First-principles data

Formula	Symmetry	Case	Method	Remark	Result
Rh2VSn	I4/mmm, #139	neutral Vac_V, V-rich limit	r2SCAN	-	unrelaxed formation energy E_f 1.83 eV
orthorhombic dimolybdenum carbide	-	neutral V_Mo, Mo-rich limit	r2SCAN	-	unrelaxed formation energy E_f 2.89 eV; change in net magnetic moment 0.0 μ_B
Ni2Rh4Sn2B	I4/mmm, #139	neutral V_B, B-rich limit	r2SCAN	-	unrelaxed formation energy E_f 1.87 eV; change in net magnetic moment 2.6 μ_B
Y2Ir3Si5	Ibam, #72	neutral V_Ir, 4a site (0, 0, 0.25), Ir-rich conditions	r2SCAN	-	unrelaxed formation energy E_f 3.23 eV; change in net magnetic moment 0.0 μ_B
NbPtSi	Pnma, #62	neutral V_Nb, Nb-rich limit	r2SCAN	-	unrelaxed formation energy E_f 2.08 eV; change in net magnetic moment 0.0 μ_B
Sr4PdTl3	P4/mmm, #123	neutral V_Tl, 2h site at (0.5, 0.5, 0.24), Tl-rich conditions	r2SCAN	-	unrelaxed formation energy E_f 0.97 eV; change in net magnetic moment 1.7 μ_B
Co3B (tricobalt boride)	Pnma, #62	neutral V_Co, 4c position, (x, y, z) = (0.02, 0.25, 0.13), cobalt-rich environment	r2SCAN	-	unrelaxed formation energy E_f 1.68 eV
2H-WS2	P63/mmc	neutral S vacancy, S-rich	r²SCAN+rVV10	-	unrelaxed formation energy E_f 3.48 eV; change in net magnetic moment 0.0 μ_B
Ga8BiAs7	F-43m, #216	neutral V_Bi, Bi-rich limit	r2SCAN	-	unrelaxed formation energy E_f 2.38 eV
argyrodite-type Ag7TaS6	Pc, #7	neutral V_Ag, 2a site (0.44, 0.14, 0.94), Ag-rich conditions	r2SCAN	-	unrelaxed formation energy E_f 1.06 eV
BaIn2As2	P2/m	neutral As vacancy, site 2n at 0.23 0.5 0.03, As-rich	r²SCAN+rVV10	-	unrelaxed formation energy E_f 3.10 eV
CaPtSi	P213	neutral Pt vacancy, Pt-rich	r2SCAN	-	unrelaxed formation energy E_f 3.62 eV; change in net magnetic moment 0.0 μ_B
BaAgZr2F11	I4_1/a, #88	neutral V_Ag, Ag-rich limit	r2SCAN	-	unrelaxed formation energy E_f 1.35 eV
AgMg2GaS4	I-42m, #121	neutral V_Ag, Ag-rich limit	r2SCAN	-	unrelaxed formation energy E_f 1.82 eV
Mg2GeO4	Fd-3m	neutral Mg vacancy, Mg-rich	r2SCAN	-	unrelaxed formation energy E_f 10.13 eV; change in net magnetic moment 2 μ_B
grossite calcium dialuminate	-	neutral V_Ca, Ca-rich limit	r2SCAN	-	unrelaxed formation energy E_f 12.15 eV
Ag2Cu(NO3)4	P-1, #2	neutral V_N, Wyckoff 2i, x = 0.09, y = 0.34, z = 0.78, nitrogen-rich growth	r2SCAN	-	unrelaxed formation energy E_f 6.82 eV; change in net magnetic moment 1 μ_B
rock-salt yttrium antimonide	Fm-3m, #225	neutral V_Sb, Sb-rich limit	r²SCAN+rVV10	-	unrelaxed formation energy E_f 3.60 eV
SmMgPt	P-62m, #189	neutral V_Pt, Wyckoff position 2d (1/3, 2/3, 0.5), Pt-rich conditions	r2SCAN	-	unrelaxed formation energy E_f 3.23 eV; ΔM_tot (excluding 4f moments) 0.0 μ_B
Ba5Ta2O10	Cmc21	neutral O vacancy, site 4a at 0 0.07 0.13, O-rich	r2SCAN	Another defect let the crystal relax to a form that is 3 meV per atom lower, so the crystal is unstable at 0 K	unrelaxed formation energy E_f 5.75 eV; change in net magnetic moment 0.0 μ_B
MnTe2O5	Pbcn	neutral Te vacancy, Te-rich	r²SCAN+U	-	unrelaxed formation energy E_f 7.79 eV; change in net magnetic moment 2 μ_B
PdCrO2	R-3m, #166	neutral V_Pd, Pd-rich limit	r²SCAN+U	-	unrelaxed formation energy E_f 1.75 eV; change in net magnetic moment 0.0 μ_B
ordered W0.5Mo0.5S2	Cmm2, #35	neutral V_S, 4e (0, 0.12, 0.33), S-rich environment	r²SCAN+rVV10	-	unrelaxed formation energy E_f 3.32 eV; change in net magnetic moment 0.0 μ_B
YMnSi	P4/nmm, #129	neutral V_Si, Si-rich limit	r2SCAN	-	unrelaxed formation energy E_f 3.35 eV; change in net magnetic moment 0.0 μ_B
CaPtGa2	Cmcm, #63	neutral V_Ga, Ga-rich limit	r2SCAN	-	unrelaxed formation energy E_f 1.82 eV; change in net magnetic moment 0.0 μ_B
wurtzite ZnSe	P63mc	neutral Se vacancy, Se-rich	r2SCAN	-	unrelaxed formation energy E_f 4.60 eV; change in net magnetic moment 0.0 μ_B
Cs5U2S4ICl8	Immm, #71	neutral V_S, S-rich limit	r²SCAN+rVV10	-	unrelaxed formation energy E_f 1.33 eV; change in net magnetic moment 0.0 μ_B
BaW2TeO9	P21	neutral O vacancy, site 2a at 0.04 0.48 0.83, O-rich	r2SCAN	-	unrelaxed formation energy E_f 3.71 eV; change in net magnetic moment 0.0 μ_B
pyrochlore gadolinium titanate	-	neutral V_Gd, Gd-rich limit	r2SCAN	-	unrelaxed formation energy E_f 15.00 eV; change in net magnetic moment 6 μ_B
ScB4	P4/mbm, #127	neutral V_Sc, Sc-rich limit	r2SCAN	-	unrelaxed formation energy E_f 4.17 eV; change in net magnetic moment 0.0 μ_B
Nb4GaC2P	P-6m2, #187	neutral V_Ga, Ga-rich limit	r2SCAN	-	unrelaxed formation energy E_f 2.33 eV; change in net magnetic moment 0.0 μ_B
Ca6Au5	Immm, #71	neutral V_Ca, 4g site at (0, 0.25, 0), under Ca-rich conditions	r2SCAN	-	unrelaxed formation energy E_f 1.92 eV